First-principles data

Sc4InSiN2 (P-6m2) by r²SCAN => unscreened intraband plasma energy 3.93 eV, minimum unscreened ħω_p over polarizations 1.21 eV, lowest plasmon energy 13.37 eV, Q_LSP (−ε′/ε″) at 633 nm 0.12, solar-weighted absorptance of an optically thick sample 45 %
YCu6O8 (Fm-3m) by r2SCAN+U => density 5.02 g cm⁻³, energy above the lowest-energy combination of other phases 73 meV atom⁻¹, density of states at the Fermi level 0.11 per eV per atom
AgC2N3 (Pnma) by PBEsol => lowest Γ-point phonon frequency excluding acoustic modes (imaginary reported as negative) -35.61 1/cm, relative permittivity εr (electronic contribution, averaged over directions) 3.677, directionally averaged long-wavelength refractive index 1.917
Li24Nb7PO32 (R3m) by HSE06 => computed electronic band gap Eg with SOC included 5.41 eV, density 3.90 g cm⁻³, energy above the lowest-energy combination of other phases 50 meV atom⁻¹
NaMnInF6 (P42nm) by r2SCAN+U => effective mass of electrons in the (001) plane 0.60 mₑ, effective electron mass in the c direction 0.56 mₑ
RaSrSiS4 (P21/m) by r2SCAN+rVV10 => atomic volume 26.1 A^3/atom
Ni5Al(001) surface (Pmmn), 9.9-Å-thick slab by PBEsol => total magnetic moment per atom 0.26 Bohr magnetons per atom
TlPt2Se3 (P-3m1) by HSE06 => computed Eg (direct) 1.13 eV, computed electronic band gap Eg with SOC included 0.91 eV, computed direct gap Eg,dir with spin-orbit coupling included 1.04 eV
MnTcF6 (Fm-3m), ferromagnetic by HSE06+BSE => EB of the lowest-lying direct exciton 2.116 eV
amorphous Al56Hf44 oxynitride with 5% N by r2SCAN+rVV10 (remark: a learned potential made the glass) => mean Born charge of Al 2.90 e, mean Born charge of Hf 4.66 e, mean Born charge of N -2.70 e, mean Born charge of O -2.17 e
BaPdInSi2 (I4mm) by r²SCAN => average QTAIM charge of Ba 1.23 e, average QTAIM charge of Pd -0.95 e, average QTAIM charge of In 0.02 e, average QTAIM charge of Si -0.15 e
KTlO2 (R-3m), O vacancy, in the growth that favours it most by r2SCAN with HSE06 band edges => formation energy at the VBM for charge state +2 -2.36 eV
Na4Fe2O5 (P21/c) by r2SCAN+U shifted to the HSE06 gap => refractive index n (λ → ∞) 1.79, electronic contribution to the dielectric constant 3.20, index of refraction at 589 nm 1.84, long-wavelength Δn 0.055, birefringence Δn at 589 nm 0.064, Abbe number 19
WMoCr2 (P4/mmm) by r²SCAN => unscreened intraband plasma energy 5.86 eV, minimum unscreened ħω_p over polarizations 5.78 eV, lowest plasmon energy 11.74 eV, solar-weighted absorptance of an optically thick sample 37 %, visible light transmittance of a 10 nm film 11 %, bandwidth of hyperbolic dispersion 0.00 eV
CdBeO2 (Pna21) by r²SCAN => highest polar LO phonon frequency 863 1/cm
CoZnI3Br (P1) by LDA => total magnetic moment per atom 0.50 Bohr magnetons per atom
ordered LiBr0.5I0.5 (I-42d) by HSE06 => me* 0.37 mₑ
Sc4N2Se3 (C2/m) by r2SCAN shifted to the HSE06 gap => computed blueshift of the absorption onset from the bandgap 0.29 eV, energy at which direct absorption first reaches 10 per micrometre 3.27 eV, α_direct at λ = 589 nm 0.00 per μm, maximum theoretical PV efficiency for a 0.5-micrometer-thick absorber (direct absorption only) 11.0 %
VS (P63/mmc) by PBEsol+DMFT at 600 K => share of the density of states projected onto magnetic ions at the poorer gap edge in dynamical mean-field theory (0 if there is no gap or a wide band sets it) 88 %
Na3Tm2ScTe6 (C2/m) by r2SCAN+rVV10 shifted to the HSE06 gap (remark: 4f levels left out) => computed blueshift of the absorption onset from the bandgap 0.81 eV, energy at which direct absorption first reaches 10 per micrometre 2.62 eV, α_direct at λ = 589 nm 0.00 per μm, maximum theoretical PV efficiency for a 0.5-micrometer-thick absorber (direct absorption only) 8.1 %
AgSbTe (C2/m) by r2SCAN+rVV10 => plasma frequency 4.35 eV, rms Fermi velocity ⟨v_F²⟩^(1/2) 7.70 ×10⁵ m/s, ρ·λ 22.1 ×10⁻¹⁶ Ω m², ωp,min 2.84 eV, largest intraband plasma frequency 5.03 eV, ρλ product along the best axis 17.9 ×10⁻¹⁶ Ω m²
C30H32N6NiO4P2S4 (P-1) by r2SCAN+rVV10 => bulk modulus B0 11 GPa
glassy Ge–Sb–Se (31 at.% Ge, 22 at.% Sb and 47 at.% Se) by r2SCAN+rVV10 (remark: a learned potential made the glass) => density 5.06 g cm⁻³
trigonal Sc2C (0001) on top of tetragonal Nb5Se4 (110) by r2SCAN+rVV10 => work of separation W_sep 2.00 J/m², minimum distance across the interface d_min 2.60 angstrom, contact potential difference Φ(Sc2C) − Φ(Nb5Se4) 0.239 eV